Calculated properties

formula; space group; method; remark; result
LaFeO3; Imma, #74; r²SCAN; -; magnetic moment per formula unit 0.00 μB
Ta4Si; P-1, #2; r²SCAN; -; net moment 0.00 μB/formula unit
Sr6C; C2/m, #12; r²SCAN; the magnetic order is undecided; total magnetic moment 0.71 μB per formula unit
Ta3Ru4Cd2; I4/mmm, #139; r²SCAN; the magnetic order is undecided; magnetic moment 0.40 μB per formula unit
cubic antiperovskite Ca3PN; -; r²SCAN+rVV10; -; magnetic moment per formula unit 0.00 μB
hexagonal BaTiO3; -; r²SCAN; -; total magnetic moment 0.00 μB per formula unit
BaSc2O4; C2/c, #15; r²SCAN; -; magnetic moment 0.00 μB/formula unit
AgBeAuGeTe4; I-4, #82; HSE06+D3; -; magnetic moment 0.00 μB/formula unit
TaCo5Zn4; P4/mmm, #123; PBEsol+SOC; another spin order may be lower; total magnetic moment per formula unit 2.60 μB
Y3CuTe5; Cm, #8; r²SCAN; -; net magnetic moment 0.00 μB per formula unit
Ba4CaCr5O15; P4/m; PBE+U; another spin order may be lower; magnetic moment per formula unit 10.03 μB
RbMo3O9; C2/m, #12; r²SCAN+rVV10; -; total magnetic moment per formula unit 0.00 Bohr magnetons
MnPd12Ag3; P4/mmm; r²SCAN; -; net moment per formula unit 6.84 μB
ScAs2O4Cl; Amm2; r²SCAN; -; magnetic moment 0.00 μB/formula unit
La2ScRuO6; P4/mmm, #123; PBE; another spin order may be lower; total magnetic moment per formula unit 0.84 Bohr magnetons
TmCrS3; P6_322, #182; r²SCAN; 4f moments left out; magnetic moment 0.00 μB per formula unit